tetragonal Cu1 Li2 Se4 Ta1 [P-42m, #111] by DFT (r2SCAN) => density 4.30 g/cm³, cohesive energy 4.13 eV/atom
monoclinic Cs1 Fe1 Mn1 Se3 [C2/m, #12] by r2SCAN+rVV10 => density 4.69 g/cm³, cohesive energy 3.82 eV/atom
monoclinic Cr2 O7 Sc2 [C2/m, #12] by r2SCAN+U => density 3.69 g/cm³, energy above competing phases 71 meV/atom
monoclinic Hg3 S4 Tl2 [C2/c, #15] by DFT (PBEsol) => density 8.36 g/cm³
tetragonal Ac1 Pt2 [I41/amd, #141] by DFT (r2SCAN) => density 13.81 g/cm³, energy above competing phases 17 meV/atom, cohesive energy 6.07 eV/atom, states at Fermi level 0.44 per eV per atom
Hf2Zr3RhSb3 [P63/mcm] by DFT (r2SCAN) => density 9.70 g/cm³, cohesive energy 5.50 eV/atom, states at Fermi level 0.87 per eV per atom
hexagonal C1 Ge3 Zr5 [P63/mcm, #193] by DFT (PBE) => density 7.08 g/cm³, energy above competing phases -30 meV/atom, cohesive energy 6.44 eV/atom, states at Fermi level 0.64 per eV per atom
IrSbTe [Pca21] by r2SCAN+rVV10 => density 11.06 g/cm³, energy above competing phases -104 meV/atom, cohesive energy 4.79 eV/atom; vs measured: IrSbTe (pyrite type, P213): density = 11.2 g/cm³ (298 K, ordered, X-ray density)
CsLiWO4 [P2/c] by DFT (r2SCAN) => density 5.85 g/cm³, energy above competing phases 80 meV/atom, cohesive energy 5.43 eV/atom
CoAsO4 [I-4] by r2SCAN+U => density 3.31 g/cm³, energy above competing phases 106 meV/atom
tetragonal Cr1 Mn2 O6 [P42/mnm, #136] by DFT (PBE) => density 5.04 g/cm³, energy above competing phases 8 meV/atom, cohesive energy 5.15 eV/atom, states at Fermi level 0.16 per eV per atom
triclinic Fe5 O8 [P-1, #2] by r2SCAN+U => density 5.08 g/cm³, energy above competing phases 77 meV/atom
cubic Li5 Mg3 Pt8 [Pm-3m, #221] by DFT (r2SCAN) => density 12.64 g/cm³, energy above competing phases 71 meV/atom, cohesive energy 4.33 eV/atom, states at Fermi level 0.32 per eV per atom
trigonal Al3 Ga2 Ge3 Te4 [P-3m1, #164] by r2SCAN+rVV10 => density 4.69 g/cm³, cohesive energy 3.58 eV/atom, states at Fermi level 0.08 per eV per atom
cubic Laves phase HfZn2 by DFT (r2SCAN) => density 10.62 g/cm³, energy above competing phases -45 meV/atom, cohesive energy 3.39 eV/atom, states at Fermi level 0.45 per eV per atom
Al4ZrN5 [R3m] by DFT (r2SCAN) => density 4.11 g/cm³, energy above competing phases 87 meV/atom, cohesive energy 6.00 eV/atom, states at Fermi level 0.04 per eV per atom
tetragonal Al1 H4 Th2 [I4/m, #87] by DFT (r2SCAN) => density 8.66 g/cm³, cohesive energy 4.06 eV/atom, states at Fermi level 0.186 per eV per atom
ThCr2Si2-type BaPd2As2 [I4/mmm] by r2SCAN+rVV10 => density 7.94 g/cm³, energy above competing phases 25 meV/atom, cohesive energy 4.29 eV/atom, states at Fermi level 0.42 per eV per atom
LaGaO3 [P4/mbm] by DFT (r2SCAN) => density 7.26 g/cm³, energy above competing phases 23 meV/atom, cohesive energy 6.00 eV/atom; vs measured: LaGaO3 (perovskite, Pnma): density = 7.208 g/cm³ (from unit-cell volume)
orthorhombic Dy1 Rh1 Si1 [Pnma, #62] by DFT (PBE) => density 8.99 g/cm³, energy above competing phases -12 meV/atom, states at Fermi level 0.49 per eV per atom
α-SnS [Pnma] by r2SCAN+rVV10 => density 5.10 g/cm³, energy above competing phases -87 meV/atom, cohesive energy 3.79 eV/atom; vs measured: density = 5.22 g/cm³ (herzenbergite), cohesive energy = 682 kJ/mol (heats of formation)
antifluorite Na2Se [Fm-3m], +1% biaxial strain in the (110) plane by DFT (PBEsol) => density 2.627 g/cm³, mean distance to the nearest neighbour 2.938 Å, shortest distance from Se to its first shell of neighbours 2.938 Å, longest distance from Se to its first shell of neighbours 2.960 Å, strain normal to the (110) plane -0.665 %; vs measured: unstrained Na2Se (Fm-3m): density = 2.62 g/cm³ (298 K)
rhombohedral S1 Sb4 Te2 [R-3m, #166] by rev-vdW-DF2 => density 6.08 g/cm³, energy above competing phases 8 meV/atom, states at Fermi level 0.02 per eV per atom
cubic Fe1 Os1 U2 [P213, #198] by DFT (r2SCAN) => density 17.34 g/cm³, cohesive energy 5.97 eV/atom, states at Fermi level 1.28 per eV per atom